{"compound": "Cd4BeS5", "space_group": "I-4", "method": "DFT (r2SCAN)", "conduction-band effective mass parallel to the ab plane [m_0]": 0.21, "electron effective mass m_e* along the c direction [m_0]": 0.20}
{"compound": "MgV2O2F6", "space_group": "P1", "method": "r²SCAN+U", "electron mass parallel to the a-axis [m_0]": 0.70, "electron mass parallel to the b-axis [m_0]": 5.2}
{"compound": "Ra3P2S8", "space_group": "P-3m1", "method": "r²SCAN+rVV10", "conduction-band effective mass parallel to the ab plane [m_0]": 0.43, "electron effective mass m_e* along the c direction [m_0]": 0.72}
{"compound": "Tl2BeSnSe4", "space_group": "I-4", "method": "r²SCAN+rVV10", "conduction-band effective mass parallel to the ab plane [m_0]": 0.99, "electron effective mass m_e* along the c direction [m_0]": 0.93}
{"compound": "Sc(ClO4)2(OH)·H2O", "space_group": "P2_1/c", "method": "r²SCAN+rVV10", "electron eff. mass (17° off the (100) normal) [m_0]": 9.8}
{"compound": "CsMgPS4", "space_group": "P21/m", "method": "r²SCAN+rVV10", "electron mass parallel to the b-axis [m_0]": 0.45, "electron effective mass m_e* at 16° to [10−1] [m_0]": 0.73, "electron effective mass m_e* at 8° to [101] [m_0]": 1.6}
{"compound": "AgHg2BSe4", "space_group": "I-4", "method": "r²SCAN+rVV10", "conduction-band effective mass parallel to the ab plane [m_0]": 0.031, "electron effective mass m_e* along the c direction [m_0]": 0.080}
{"compound": "KEr(SeO4)2", "space_group": "P-3", "method": "DFT (r2SCAN)", "conduction-band effective mass parallel to the ab plane [m_0]": 0.58, "electron effective mass m_e* along the c direction [m_0]": 0.67}
{"compound": "La2SnSe4", "space_group": "C2/m", "method": "r²SCAN+rVV10", "electron effective mass m_e* at 24° to [101] [m_0]": 0.38, "electron mass parallel to the b-axis [m_0]": 0.56, "electron effective mass m_e* at 15° to [10−1] [m_0]": 12}
{"compound": "TlCoZrSe3", "space_group": "P21/m", "method": "r²SCAN+rVV10", "electron mass parallel to the b-axis [m_0]": 0.39, "electron effective mass along [101] [m_0]": 2.1, "electron effective mass m_e* at 6° to [10−1] [m_0]": 2.8}
{"compound": "scheelite SrWO4", "space_group": "I41/a", "method": "DFT (r2SCAN)", "conduction-band effective mass parallel to the ab plane [m_0]": 2.5, "electron effective mass m_e* along the c direction [m_0]": 9.6}
{"compound": "SrPb2MgCl8", "space_group": "P2/m", "method": "r²SCAN+rVV10", "electron mass parallel to the b-axis [m_0]": 0.42, "effective mass of electrons at an angle of 11° to the crystallographic c axis [m_0]": 0.90, "electron eff. mass (11° off the (100) normal) [m_0]": 5.7}
{"compound": "C8H4N2O2", "space_group": "P2_1/c", "method": "r²SCAN+rVV10", "electron mass parallel to the b-axis [m_0]": 6.1, "electron eff. mass (6° off the (100) normal) [m_0]": 11, "effective mass of electrons at an angle of 6° to the crystallographic c axis [m_0]": 33}
{"compound": "RbReO3S", "space_group": "P21/c", "method": "DFT (r2SCAN)", "effective mass of electrons at an angle of 14° to the crystallographic c axis [m_0]": 4.0, "electron eff. mass (14° off the (100) normal) [m_0]": 4.5, "electron mass parallel to the b-axis [m_0]": 21}
{"compound": "Ba2In2O5 (barium indate)", "space_group": "C2/c", "method": "DFT (r2SCAN)", "effective mass of electrons at an angle of 23° to the crystallographic c axis [m_0]": 0.24, "electron eff. mass (23° off the (100) normal) [m_0]": 0.28, "electron mass parallel to the b-axis [m_0]": 0.32}
{"compound": "KGaHfCl6", "space_group": "P-31c", "method": "r²SCAN+rVV10", "conduction-band effective mass parallel to the ab plane [m_0]": 1.7, "electron effective mass m_e* along the c direction [m_0]": 1.2}
{"compound": "NaY(IO3)4", "space_group": "Cc", "method": "r²SCAN+rVV10", "electron mass parallel to the b-axis [m_0]": 2.0, "effective mass of electrons at an angle of 2° to the crystallographic c axis [m_0]": 6.3, "electron eff. mass (2° off the (100) normal) [m_0]": 19}
{"compound": "Na2CeVO4", "space_group": "P2/m", "method": "r²SCAN+U", "electron mass parallel to the b-axis [m_0]": 9.7, "electron mass parallel to the a-axis [m_0]": 24}
{"compound": "Mo2(PO4)3", "space_group": "P-1", "method": "r²SCAN+U", "electron effective mass m_e* at 18° to [1−10] [m_0]": 13, "effective mass of electrons at an angle of 20° to the crystallographic c axis [m_0]": 27, "electron effective mass m_e* at 14° to [11−1] [m_0]": 35}
{"compound": "CaAg2GeS4", "space_group": "I-42m", "method": "DFT (r2SCAN)", "conduction-band effective mass parallel to the ab plane [m_0]": 0.20, "electron effective mass m_e* along the c direction [m_0]": 0.45}
{"compound": "Na5CaTaP4", "space_group": "Cc", "method": "DFT (r2SCAN)", "electron effective mass m_e* at 8° to [101] [m_0]": 0.54, "electron mass parallel to the b-axis [m_0]": 0.96, "electron effective mass m_e* at 6° to [10−1] [m_0]": 1.4}
{"compound": "Sr3SnSe4", "space_group": "P4/mmm", "method": "r²SCAN+rVV10", "conduction-band effective mass parallel to the ab plane [m_0]": 0.12, "electron effective mass m_e* along the c direction [m_0]": 16}
{"compound": "BaYAgTe3", "space_group": "P2_1/m", "method": "r²SCAN+rVV10", "electron mass parallel to the b-axis [m_0]": 0.27, "electron m* at 3° relative to the a axis [m_0]": 0.35, "electron effective mass at 3° from the normal to the ab plane [m_0]": 7.2}
{"compound": "FrOH·H2O", "space_group": "Amm2", "method": "DFT (r2SCAN)", "electron mass parallel to the b-axis [m_0]": 0.34, "electron effective mass m_e* along the c direction [m_0]": 0.36, "electron mass parallel to the a-axis [m_0]": 0.37}
{"compound": "K2NaLiS2", "space_group": "Ibam", "method": "DFT (r2SCAN)", "electron mass parallel to the b-axis [m_0]": 0.33, "electron mass parallel to the a-axis [m_0]": 0.35, "electron effective mass m_e* along the c direction [m_0]": 0.37}